Calculated properties

La4MoSbSe2 (P2/m, #10)
functional: PBEsol+SOC
remark: another spin order may be lower
total spin moment: 1.01 μB/formula unit

Sr2MgIn2N4 (Cm, #8)
functional: DFT-r2SCAN
total magnetic moment: 0.00 μB per formula unit